Calculated properties

r²SCAN gives HfCuGe2 in P4/nmm, no. 129 a phonon energy below which half of the resistivity at 77 K lies of 15 meV. r²SCAN predicts that YPt5Al2 in I4/mmm has a phonon energy below which half of the resistivity at 77 K lies of 11 meV. PBEsol + spin-orbit coupling predicts that HfPdAs in P-62m, no. 189 has a phonon energy below which half of the resistivity at 77 K lies of 10 meV. r²SCAN gives Sr3Al2Si2 in Immm, no. 71 a phonon energy below which half of the resistivity at 77 K lies of 15 meV. PBEsol + spin-orbit coupling predicts that Y2Ni2Sn in Immm, no. 71 has a phonon energy below which half of the resistivity at 77 K lies of 12 meV. r²SCAN gives Ti3ZnC in Pm-3m, no. 221 a phonon energy below which half of the resistivity at 77 K lies of 18 meV. PBEsol + spin-orbit coupling predicts that B2 LuHg has a phonon energy below which half of the resistivity at 77 K lies of 6.3 meV. r²SCAN predicts that CsCl-type DyMg has a phonon energy below which half of the resistivity at 77 K lies of 7.7 meV. r²SCAN predicts that TaPt2 in Cmcm, no. 63 has a phonon energy below which half of the resistivity at 77 K lies of 9.1 meV. r²SCAN gives ErNiIn in P-62m, no. 189 a phonon energy below which half of the resistivity at 77 K lies of 10 meV. r²SCAN gives Y2NiRu3 in R-3m, no. 166 a phonon energy below which half of the resistivity at 77 K lies of 14 meV. PBEsol + spin-orbit coupling predicts that SrSnP in P4/nmm, no. 129 has a phonon energy below which half of the resistivity at 77 K lies of 8.7 meV. r²SCAN gives CaScPt2 in P4/mmm a phonon energy below which half of the resistivity at 77 K lies of 7.6 meV. r²SCAN gives LaIr2 in Fd-3m, no. 227 a phonon energy below which half of the resistivity at 77 K lies of 9.5 meV. r²SCAN predicts that beta-LiSn in I41/amd, no. 141 has a phonon energy below which half of the resistivity at 77 K lies of 8.8 meV. r²SCAN predicts that Li15Pd4 in I-43d, no. 220 has a phonon energy below which half of the resistivity at 77 K lies of 9.1 meV.